[DFT (r2SCAN)] monoclinic ScPd4Ag in C2/m, no. 12: imaginary part of the dielectric constant due to interband transitions at 0.5 eV = 45, imaginary part of the dielectric constant due to interband transitions at 0.75 eV = 28, imaginary part of the dielectric constant due to interband transitions at 1 eV = 27, imaginary part of the dielectric constant due to interband transitions at 1.25 eV = 25, imaginary part of the dielectric constant due to interband transitions at 1.5 eV = 24, imaginary part of the dielectric constant due to interband transitions at 2 eV = 26
[r2SCAN+rVV10] hexagonal SrPtSb in P-6m2, no. 187: imaginary part of the dielectric constant due to interband transitions at 3 eV = 5.3, imaginary part of the dielectric constant due to interband transitions at 5 eV = 5.9
[DFT (r2SCAN)] orthorhombic YGa2 in Imma, no. 74: imaginary part of the dielectric constant due to interband transitions at 3 eV = 19, imaginary part of the dielectric constant due to interband transitions at 5 eV = 7.2
[DFT (r2SCAN)] cubic Ta3Cr3C in Fd-3m, no. 227: imaginary part of the dielectric constant due to interband transitions at 0.5 eV = 72, imaginary part of the dielectric constant due to interband transitions at 0.75 eV = 89, imaginary part of the dielectric constant due to interband transitions at 1 eV = 53, imaginary part of the dielectric constant due to interband transitions at 1.25 eV = 38, imaginary part of the dielectric constant due to interband transitions at 1.5 eV = 31, imaginary part of the dielectric constant due to interband transitions at 2 eV = 35